r2SCAN predicts that FePd2 (I4/mmm, No. 139) has a mean Bader charge (Fe) of 0.68 e and a mean Bader charge (Pd) of -0.34 e. r2SCAN predicts that HfRhZn2 (Pmmn) has a volume of 15 Å³ per atom.